Calculated properties

Calculations on Ru₂Ir₂Co (#160) with GGA-PBEsol (remark: another spin order may be lower) yield a total spin moment of 1.49 μB/formula unit.
With r2SCAN+rVV10, we obtain for Cs2MnF2Cl4 (I4/mmm) (remark: other calculations of this phase find no net moment) a magnetic moment of 3.00 μB per formula unit.
With r²SCAN, we obtain for BaRh2O4 (P21/m) a magnetic moment per formula unit of 0.00 μB.
With r2SCAN+U, we obtain for copper(I) orthovanadate (#121) a total magnetic moment per formula unit of 0.00 μB.
Calculations on CaPd₃P₁₆F₄₈ (#160) with r2SCAN+rVV10 (remark: the magnetic order is undecided) yield a net moment per formula unit of 2.00 μB.
Calculations on VCrO₂ (#166) with GGA-PBEsol (remark: not the ground state) yield a magnetic moment of 3.10 μB per formula unit.
Calculations on CoTcCl₆ (#85) with r2SCAN+U yield a magnetic moment per formula unit of 0.00 μB.
Calculations on scheelite-type gadolinium orthovanadate with r²SCAN yield a net magnetic moment of 0.00 μB per formula unit.